First-principles data

CrSnVO6 (P42nm) by r2SCAN+U => n-type DOS effective mass 2.9 mₑ, effective conduction band density of states (300 K) 1.2e+20 cm^-3, energy offset of the next same-spin conduction band 0.02 eV, effective mass (holes) 5.4 mₑ, hole DOS effective mass 9.6 mₑ, 300 K effective density of valence-band states NV 7.5e+20 cm^-3
ScMnZnS4 (Imma, orthorhombic) by DFT-r2SCAN => NN Zn–S separation 2.34 Å, NN Mn–S separation 2.41 Å, NN Sc–S separation 2.55 Å
Zn3P2S8 (P-4n2), Al on Zn's site, site 4h at 0 0.5 0.02 by r2SCAN with HSE06 band edges => zero-phonon energy for hole capture at a centre of charge -1 2.24 eV, Franck–Condon shift for hole capture at charge -1 1.18 eV, average phonon energy for hole capture in charge state -1 22 meV, classical energy barrier for hole capture by multiphonon emission at charge -1 0.24 eV, emission peak energy for radiative hole capture in charge state -1 1.06 eV, emission bandwidth at 300 K for hole capture by a center of charge -1 0.60 eV
AlTa6Si (Pm-3, cubic) by DFT-r2SCAN => Ta–Ta nearest-neighbor distance 2.56 Å, NN Ta–Si separation 2.87 Å, NN Ta–Al separation 2.88 Å
InAuBa6 (R-3, rhombohedral) by DFT-r2SCAN => heat of formation -0.30 eV/atom
Ta3Ti3Si4 (Amm2, orthorhombic), (113) surface, terminated by Ta over Ti by DFT-r2SCAN => electron work function 4.06 eV
TlCu3S2 (C2/m) by r2SCAN + SOC => r2SCAN+SOC band gap 0.42 eV
Ru5Sc2B4 (Pbam, orthorhombic) by DFT-r2SCAN => partial DOS of Sc 3d states at EF per eV and Sc atom 0.17, partial DOS of Ru 4d states at EF per eV and Ru atom 0.36, partial DOS of B 2p states at EF per eV and B atom 0.066
Tb3O8Se2Cl (Pnma, orthorhombic) by DFT-r2SCAN (remark: 4f levels left out) => calculated bandgap energy 4.56 eV
SrCu4Sn2 (I4/mcm), dilute Ru solute by DFT-r2SCAN (remark: it replaces Cu; with a chemical potential of 0.0 eV for the replaced atom) => enthalpy of solution from the pure element 0.50 eV
C6H18CoHgN4S5Sb2 (P-1, triclinic) by r2SCAN+rVV10 shifted to the HSE06 gap => threshold energy for direct absorption of 1 per micrometer 2.79 eV, calculated absorption onset relative to the band gap 0.00 eV, threshold energy for direct absorption of 10 per micrometer 3.04 eV, α at 589 nm (direct transitions only) 0.00 per μm, ideal solar cell efficiency η (thickness L = 0.5 μm, direct absorption) 6.8 %
BiLaF6 (Amm2, orthorhombic) by DFT-r2SCAN => E_hull 22 meV/atom, cohesion energy 4.97 eV/atom, ρ 6.90 g/cm3, E_form (SOC) -3.460 eV/atom
FePdP (Pnma), (201) surface by DFT-r2SCAN => electron work function 4.57 eV
BaCu4SbP2 (P4/mmm) by DFT-r2SCAN => number of electrons in occupied 5p states per Sb atom 3.9, mean energy of the filled antimony 5p states measured from the Fermi level -3.59 eV, number of electrons in occupied 3p states per P atom 4.4, mean energy of the filled phosphorus 3p states measured from the Fermi level -3.17 eV
Y4PNSe2 (P2/m, monoclinic) by DFT-r2SCAN => number of electrons in occupied 4d states per Y atom 1.8, mean energy of the filled yttrium 4d states measured from the Fermi level -3.37 eV, number of electrons in occupied 3p states per P atom 3.9, mean energy of the filled phosphorus 3p states measured from the Fermi level -3.41 eV, number of electrons in occupied 2p states per N atom 4.2, mean energy of the filled nitrogen 2p states measured from the Fermi level -3.63 eV
strontium hexafluoroarsenate (Sr(AsF6)2) (I-42d, tetragonal) by DFT-HSE06 => calculated min. direct gap 8.26 eV, calculated SOC-corrected band gap 8.26 eV
RhSr2O3 (Immm, orthorhombic) by DFT-r2SCAN => ρ 6.02 g/cm3, energy above the lowest-energy combination of other phases 14 meV/atom, cohesion energy 5.20 eV/atom
CuPd6Te (C2/m, monoclinic) by DFT-r2SCAN => volume 15.4 Å³ per atom
Bi4Te5S (Cm) by r2SCAN+rVV10 => effective mass of electrons in the layer plane 0.15 mₑ, n-type DOS effective mass 0.26 mₑ, effective conduction band density of states (300 K) 3.3e+18 cm^-3, spacing of the two lowest CBs 0.31 eV, effective mass (holes) 0.25 mₑ, in-plane mh* 0.20 mₑ
InTmBa2Se5 (Cmc21, orthorhombic), 600 K by r2SCAN+rVV10 => median mean free path Λ of thermal energy carriers 11 nm, v_median of heat-carrying phonons 1.6 km/s, median τ of heat-carrying phonons 6.4 ps
amorphous Hf44Y31Al25 oxide by r2SCAN+rVV10 (remark: a learned potential made the glass) => mass density 6.80 g/cm3
alpha-PbO2-type germanium(IV) oxide (Pbcn, orthorhombic), electrons by HSE06 + SOC => Seebeck coefficient α for a doping density of 1e+18/cm³ at 900 K -461 μV K⁻¹, Seebeck coefficient α for a doping density of 1e+19/cm³ at 900 K -267 μV K⁻¹, Seebeck coefficient α for a doping density of 1e+20/cm³ at 900 K -103 μV K⁻¹
Ag2Sr3Br8 (C2/m, monoclinic) by r2SCAN+rVV10 => NN Ag–Br separation 2.66 Å, NN Sr–Br separation 3.03 Å
TaY3O7 (Cmcm, orthorhombic) by DFT-r2SCAN => electron effective mass along the c axis 1.1 mₑ, conduction-band effective mass along b 2.5 mₑ, electron effective mass along [100] 4.5 mₑ
amorphous Si3N4, Li on Si's site, mean over sites, Fermi level at the valence band's top, against bcc Li and Si by DFT-r2SCAN (remark: the same calculation in HSE06 failed its lab check in oxides; a learned potential made the glass) => ΔEf (charge state -1) 5.14 eV, ΔEf (charge state -2) 6.62 eV, ΔEf (charge state -3) 8.44 eV
LaY2Rh9 (R-3m) by DFT-r2SCAN (remark: metallic, and in good metals electrons carry most of the heat) => ratio of bulk modulus to shear modulus 3.51, longitudinal acoustic velocity 4.93 km/s, transverse wave speed cT 2.24 km/s, average sound velocity 2.53 km/s, Debye temperature 290 K, theoretical minimum κL 0.78 W/mK
diamond-cubic carbon, migration of the arsenic interstitial, singly positive, unpaired electrons: 2 by DFT-HSE06 (remark: If the spin changes on the way, to 0 unpaired electrons, the barrier in r2SCAN could be as low as 7.98 eV; If the spin changes on the way, to 0 unpaired electrons, the barrier in HSE06 could be as low as 7.86 eV) => migration barrier in all three dimensions 8.40 eV
Te0.259Zr0.741Se2 (P-3m1, trigonal), random alloy by DFT-HSE06 => calculated min. direct gap 2.01 eV, calculated band gap bowing parameter 0.22 eV
Mn2Ni3Mg8O13 (P1, triclinic), (1-20) surface by r2SCAN+U => γ_surf 1.03 J/m²
MoCa6O8 (I4/mmm, tetragonal) by r2SCAN+U => avg. Bader vol. (Ca) 11.8 Å^3, avg. Bader vol. (Mo) 10.8 Å^3, avg. Bader vol. (O) 16.2 Å^3
delta′-LiAl3 (Pm-3m) by DFT-r2SCAN => ρ 2.28 g/cm3, energy above the lowest-energy combination of other phases 12 meV/atom, cohesion energy 3.17 eV/atom, density of states at the Fermi energy 0.30 per eV per atom
ordered K1.5Li0.5PaS3 (C2/m, monoclinic) by r2SCAN+rVV10 => modulus of the Pa atomic spin moment with SO coupling 0.84 Bohr magnetons